Computed values

Within r²SCAN+rVV10, strontium bismuth telluride (Sr₂Bi₂Te₅) [P-3m1] (at a temperature of 300 K) is found to have a median group velocity of heat-carrying phonons along the direction of highest thermal conductivity of 1.0 km/s and a median relaxation time τ of the heat carriers in the direction of maximum thermal conductivity of 13 ps. beta-FeSe [P4/nmm] (at a temperature of 300 K) was studied in r²SCAN+rVV10, where its median group speed of heat-carrying modes in the direction of poorest heat conduction equals 1.1 km/s and its median τ of heat-carrying phonons along the direction of lowest κ equals 52 ps. Within r²SCAN+rVV10, copper palladium fluoride (CuPdF₄) [P2₁/c] (at a temperature of 300 K) is found to have a median group velocity of heat-carrying phonons along the direction of highest thermal conductivity of 2.0 km/s and a median relaxation time τ of the heat carriers in the direction of maximum thermal conductivity of 3.1 ps. zirconium telluride (ZrTe₃) [P2₁/m] (at a temperature of 300 K) was studied in r²SCAN+rVV10, where its median group speed of heat-carrying modes in the direction of poorest heat conduction equals 1.1 km/s and its median τ of heat-carrying phonons along the direction of lowest κ equals 58 ps. Within DFT-r2SCAN, lanthanum hafnium oxide (La₂HfO₅) [Pnma] (at a temperature of 300 K) is found to have a median group velocity of heat-carrying phonons along the direction of highest thermal conductivity of 2.2 km/s and a median relaxation time τ of the heat carriers in the direction of maximum thermal conductivity of 15 ps. SnP₂S₆ [R3] (at a temperature of 300 K) was studied in r²SCAN+rVV10, where its median group speed of heat-carrying modes in the direction of poorest heat conduction equals 1.7 km/s and its median τ of heat-carrying phonons along the direction of lowest κ equals 37 ps. niobium selenide (NbSe₃) [P2₁/m] (at a temperature of 600 K) was studied in r²SCAN+rVV10, where its median group speed of heat-carrying modes in the direction of poorest heat conduction equals 1.2 km/s and its median τ of heat-carrying phonons along the direction of lowest κ equals 31 ps. CuCo₃P₄O₁₆ [Pm] (at a temperature of 300 K) was studied in r²SCAN+U, where its median group velocity of heat-carrying phonons along the direction of highest thermal conductivity equals 2.5 km/s and its median relaxation time τ of the heat carriers in the direction of maximum thermal conductivity equals 3.4 ps. Within r²SCAN+rVV10, Ac₂SiI₂ [R-3m] (at a temperature of 300 K) is found to have a median group speed of heat-carrying modes in the direction of poorest heat conduction of 0.68 km/s and a median τ of heat-carrying phonons along the direction of lowest κ of 47 ps. Within r²SCAN+rVV10, CaHI [P4/nmm] (at a temperature of 300 K) is found to have a median group velocity of heat-carrying phonons along the direction of highest thermal conductivity of 1.8 km/s and a median relaxation time τ of the heat carriers in the direction of maximum thermal conductivity of 16 ps. Within DFT-r2SCAN, barium copper fluoride (BaCuF₅) [Immm] (at a temperature of 300 K) is found to have a median group speed of heat-carrying modes in the direction of poorest heat conduction of 1.3 km/s and a median τ of heat-carrying phonons along the direction of lowest κ of 1.3 ps. Within r²SCAN+rVV10, CrP₂Se₆ [R3] (at a temperature of 300 K) is found to have a median group velocity of heat-carrying phonons along the direction of highest thermal conductivity of 1.6 km/s and a median relaxation time τ of the heat carriers in the direction of maximum thermal conductivity of 17 ps.